Calculated properties

r2SCAN run on orthorhombic IrO3Sr2 (Immm, #71) finished: fraction of daylight transmitted by a 10-nm-thick film = 78 %, energy width ΔE of the hyperbolic window = 2.35 eV, interband ε2 averaged over 800–2500 nm = 0.58
r2SCAN run on orthorhombic Au3Ca3Mg (Cmcm, #63) finished: fraction of daylight transmitted by a 10-nm-thick film = 41 %, energy width ΔE of the hyperbolic window = 0.00 eV, interband ε2 averaged over 800–2500 nm = 39